Computed values

| formula | symmetry | theory | remark | result |
|---|---|---|---|---|
| triclinic Li₂CuW₂O₈ | #2 | DFT-PBE | other calculations of this phase find no net moment | magnetic moment 1.00 μB/formula unit |
| hexagonal Nb₂Rh₆B | #186 | DFT-r2SCAN | - | total magnetization 0.00 μB per formula unit |
| orthorhombic ScSbO₄ | #65 | DFT-r2SCAN | - | total magnetic moment 0.00 μB per formula unit |
| hexagonal Y₅O₄ | #194 | DFT-r2SCAN | - | net moment 0.00 μB/formula unit |